{"formula": "AgBiP2S6", "sg": "P-1", "xc": "HSE06 with spin–orbit coupling", "relaxation-time-normalized electrical conductivity of the undoped crystal at 900 K [×10¹⁸ per Ω m s]": 0.00039}
{"formula": "Hg1 K2 S4 Sn1", "sg": "No. 5", "xc": "r2SCAN+rVV10", "density of states effective mass for electrons [m_0]": 0.40, "effective DOS N_c (T = 300 K) [cm^-3]": 6.4e+18, "energy offset of the second conduction band from the first [eV]": 1.15, "hole effective mass [m_0]": 1.6, "m_h* (DOS) [m_0]": 1.6, "N_v at 300 K [cm^-3]": 5.1e+19}
{"formula": "As1 La1 Zr1", "sg": "No. 129", "xc": "r2SCAN+rVV10", "V/N [Å³ per atom]": 24.8}
{"formula": "Bi2 O10 Te3", "sg": "No. 15", "case": "under biaxial strain of -2.25% in the (001) plane, other dimensions fixed", "xc": "r²SCAN", "hole effective mass m_h* harmonically averaged over directions [m_0]": 1.512, "E_strain [meV atom⁻¹]": 4.931, "direction-averaged in-plane stress σ_ip (positive for tension) [GPa]": -1.945}